{"compound": "NbTaAsO₇F", "space_group": "Amm2", "method": "SevenNet-l3i5 (machine-learned potential)", "volume [Å³ per atom]": 12}
{"compound": "InSbSSe₂", "space_group": "P3m1", "system": "uniaxial strain ∥ [112̄0]: -0.5%", "method": "M05-2X", "computed smallest direct gap [eV]": 2.880, "median energy of the optical transitions [eV]": 5.891}
{"compound": "Cr-Pt compound CrPt₂", "space_group": "I4/mmm", "method": "r²SCAN", "largest atomic moment [μB]": 2.82, "magnetisation [T]": 0.00, "size of the spin polarisation at Fermi level [%]": 0.00, "lead of parallel spins over the best other order [meV per magnetic atom]": -380}
{"compound": "rubidium manganese iron oxide (RbMn₃FeO₈)", "space_group": "Cm", "method": "r2SCAN+U", "energy above hull [meV/atom]": 0.0, "density [g/cm³]": 5.04}
{"compound": "platinum diantimonide (PtSb₂)", "space_group": "Pnnm", "method": "HSE", "computed band gap [eV]": 0.0, "expt.": "PtSb2 (Pa-3): band gap 0.1 eV (indirect, approximate, optical absorption)"}
{"compound": "Bi₄Sb₃Te", "space_group": "Pm", "method": "r2SCAN+rVV10", "density [g/cm³]": 8.42, "energy above competing phases [meV/atom]": 56, "cohesive energy [eV/atom]": 2.62, "states at Fermi level [per eV per atom]": 0.52}
{"compound": "Bi2Ga4O8(O2)", "space_group": "P21/c", "method": "r2SCAN+rVV10", "volume [Å³ per atom]": 12}
{"compound": "Hf-Zr-Pd compound HfZr₂Pd₅", "space_group": "Pbam", "method": "r²SCAN", "permittivity at 633 nm (ε1)": -0.20, "permittivity at 633 nm (ε2)": 15}